DFT results

| crystal | space group | case | functional | remark | result | experiment |
|---|---|---|---|---|---|---|
| monoclinic CsNaPaS₃ | P2₁/m, No. 11 | - | r²SCAN+rVV10 | - | mean Bader charge (Cs) 0.79 e; mean Bader charge (Na) 0.85 e; mean Bader charge (Pa) 2.24 e; mean Bader charge (S) -1.29 e | - |
| orthorhombic MnFe₃Co | Imm2, No. 44 | (100) surface plane, 4.8 Å thick film | MEAM (force field) | - | surface energy 2.13 J/m² | - |
| tetragonal Sr₅Ga₂Bi | I4/mcm, No. 140 | - | r²SCAN | - | formation energy -0.62 eV per atom | - |
| ScZr3In4 | P4/mmm | - | r²SCAN | - | permittivity at 633 nm (ε1) 4.0; permittivity at 633 nm (ε2) 17 | - |
| BiPO4 | Cmcm | (100) surface, 10.5 Å film | HSEsol | - | surface electron affinity 3.72 eV | - |
| orthorhombic LiIrPt₂ | Cmmm, No. 65 | - | r²SCAN | - | mean Bader charge (Li) 0.87 e; mean Bader charge (Ir) -0.09 e; mean Bader charge (Pt) -0.39 e | - |
| orthorhombic ordered Co₂Si₀.₅Ge₀.₅ | Pmc2₁, No. 26 | neutral Co-on-Si antisite defect (Co(Si)), vs. pure elements, 24 atoms/cell | r²SCAN | - | formation energy 1.37 eV | - |
| rhombohedral Ti₂MnPtSb₂ | R3m, No. 160 | - | r²SCAN | - | bulk modulus 109 GPa | - |
| Sm2Rh3Ge | R-3m | - | r²SCAN | - | field gradient Vzz (Rh) 8.41 ×10²¹ V/m²; field gradient's asymmetry (Rh) 0.73; field gradient Vzz (Ge) -5.33 ×10²¹ V/m²; field gradient's asymmetry (Ge) 0.00; quadrupole coupling size (Ge) 25.3 MHz; highest NQR line (Ge) 4.21 MHz | - |
| tetragonal HfRh₂Pd | P4/mmm, No. 123 | - | HSE | - | elastic constant C13 171.4 GPa; elastic constant C33 339.1 GPa; elastic constant C44 142.8 GPa; Poisson's ratio (Hill average) 0.282; longitudinal speed of sound in a polycrystal 5.306 km/s; transverse speed of sound in a polycrystal 2.925 km/s | - |
| rhombohedral CsLuS₂ | R-3m, No. 166 | - | r²SCAN+rVV10 | - | distance to the next valence band 0.00 eV | - |
| tetragonal NdRu₂AsP | I4mm, No. 107 | - | PET-OMat-S (machine-learned potential) | - | elastic constant C44 50.87 GPa; Poisson's ratio (Hill average) 0.259; longitudinal speed of sound in a polycrystal 4.750 km/s; transverse speed of sound in a polycrystal 2.709 km/s; elastic Debye temperature 344.5 K | - |
| orthorhombic TaRhGe | Pnma, No. 62 | dilute limit of Sn doping | r²SCAN | it replaces Ge | heat of solution at saturation 1.37 eV; change of volume 7.6 Å³ per solute atom | - |
| La2N2Te | C2/c | - | r²SCAN | - | electron Frohlich coupling 0.912; electron polaron binding 33 meV; electron polaron mass 0.54 m_e; hole Frohlich coupling 1.34; hole polaron binding 49 meV; mean longitudinal polar phonon 36 meV | - |
| tetragonal Ba₂PtAg₃Sn₄ | P-4m2, No. 115 | - | r²SCAN | - | formation energy -0.50 eV per atom | - |
| MoSe₂(0001) (P6₃/mmc) on C(111) (Fd-3m) | - | - | r²SCAN+rVV10 with HSE06 band edges | - | valence offset (film less substrate) 1.07 eV; conduction offset (film less substrate) -2.83 eV | - |
| FeAgZn2 | P4/mmm | - | r²SCAN | - | largest spin moment within a sphere 2.81 μB | - |
| orthorhombic LaAgAl₃ | Cmcm, No. 63 | - | r²SCAN | - | interband ε2 (0.5 eV) 47; interband ε2 (0.75 eV) 34; interband ε2 (1 eV) 34; interband ε2 (1.25 eV) 28; interband ε2 (1.5 eV) 26; interband ε2 (2 eV) 23 | - |
| monoclinic K₂CdSnS₄ | C2, No. 5 | (100) surface plane, 14.2 Å thick film | mBEEF | - | computed band gap 2.37 eV | bulk K2CdSnS4 (monoclinic): band gap 2.2 eV |
| cubic ordered Ga₀.₂₅Al₀.₇₅Sb | P-43m, No. 215 | - | r²SCAN and r²SCAN+rVV10 | signs depend on the cell's orientation | Pockels coefficient (r41) -2.73 pm/V | - |
| monoclinic Pt₃CuSi₅ | C2/c, No. 15 | - | r²SCAN | - | resistivity times mean free path along worst axis 18.4 ×10⁻¹⁶ Ω m² | - |
| Sn3GeSSe7 | Cm | sheet, 2 layers | r²SCAN+D3(BJ) | - | cleavage energy 0.32 J/m² | - |
| InAl4Se7 | Pmn21 | - | r²SCAN+rVV10 | - | electron density of states mass 3.9 m_e; effective density of conduction states at 300 K 1.9e+20 per cm³; distance to the next conduction band of its spin 0.00 eV; hole mass 6.1 m_e; hole density of states mass 7.0 m_e; effective density of valence states at 300 K 4.6e+20 per cm³ | - |
| orthorhombic Ta₄Pt | Fmmm, No. 69 | - | MACE-MPA-0 (machine-learned potential) | - | highest zone-centre vibration of the computed cell 150.6 cm⁻¹ | - |
| tetragonal Sc₂Co₅AlB₂ | P4/mbm, No. 127 | - | r²SCAN | - | field gradient Vzz (Sc) 3.28 ×10²¹ V/m²; field gradient's asymmetry (Sc) 0.74; quadrupole coupling size (Sc) 17.4 MHz; highest NQR line (Sc) 3.52 MHz; field gradient Vzz (Al) 1.10 ×10²¹ V/m²; field gradient's asymmetry (Al) 0.03 | - |
| orthorhombic Sc₆RhIr₅ | Cmmm, No. 65 | - | r²SCAN | - | elastic constant (C44) 83.8 GPa; elastic constant (C55) 83.8 GPa; elastic constant (C66) 60.6 GPa | - |
| CsCl-type TbMg | - | - | r²SCAN | - | states at the Fermi level per eV per atom of its element (Tb 5d) 1.89 | - |
| monoclinic SrCa₃Cu | P2₁/m, No. 11 | (10-1) surface plane, outermost layer Ca, subsurface Ca and Sr | r²SCAN | - | outer atoms move out from slab middle (Ca) -0.05 Å | - |
| monoclinic Au₂CuAl | Cm, No. 8 | - | r²SCAN | - | plasma frequency 7.42 eV; rms Fermi velocity 11.4 ×10⁵ m/s; resistivity times mean free path 10.4 ×10⁻¹⁶ Ω m²; lowest plasma frequency 6.83 eV; highest plasma frequency 7.72 eV; resistivity times mean free path along best axis 9.49 ×10⁻¹⁶ Ω m² | - |
| orthorhombic Rb₂TlI₃ | Immm, No. 71 | - | r²SCAN | without LO-TO splitting | highest zone-center phonon 88 cm⁻¹ | - |
| TaMnB | P-62m | - | r²SCAN | - | bulk modulus 306 GPa | - |
| orthorhombic Ba₃InAs₃ | Cmce, No. 64 | - | r²SCAN + SOC | - | valence spin splitting 0.00 meV; valence spin splitting coefficient α 0.00 eV Å; conduction spin splitting 0.00 meV; conduction spin splitting coefficient α 0.00 eV Å | - |